Be2SnGeP4 (I-4) / perturbation theory (r²SCAN) / electronic permittivity, as AMSET was given it: 9.7
ScSiTe3 (R-3), temperature: 600, bands: hse06, carriers: electrons, doping: 19 / perturbation theory (r²SCAN) / electronic permittivity, as AMSET was given it: 9.4